DFT results

GGA-PBEsol gives La2BiS (space group R-3m) a volume of the conventional unit cell (hexagonal axes, Z = 3) of 354.7 Å³.
SevenNet-l3i5 (machine-learned potential) gives the gallium tantalum niobium oxide Ga2TaNbO8 (space group Cmmm, No. 65) a unit cell volume of 272.5 Å³ and a number of formula units Z of 2.
PET-OMAD-S+D3(BJ) (machine-learned potential) gives Al1 As1 Ga3 P3 (space group Amm2, No. 38) a unit cell volume of 323.6 Å³ and a number of atoms in the cell of 16.
MACE-MPA-0 (machine-learned potential) gives the Mn-Au-In compound Mn3Au4In (space group I4/mmm, No. 139) (remark: not the ground state) a cell volume (Z = 2) of 280.4 Å³.
r²SCAN predicts that Al1 As2 Li3 Mo2 O14 (space group P-1, No. 2) has a cell volume V of 245.1 Å³ and a number of atoms in the cell of 22.
GGA-PBE gives the zirconium tin oxide ZrSnO4 (space group I41/amd, No. 141) a volume of the conventional unit cell (24 atoms) of 324.1 Å³.
OFR2 gives TiGaSb (space group P4/nmm) a cell volume (6 atoms) of 113.1 Å³.
r²SCAN predicts that the nickel palladium phosphide Ni2PdP (space group I-4, No. 82) has a volume of the conventional unit cell (32 atoms) of 377.3 Å³ and a volume per atom of 11.79 Å³.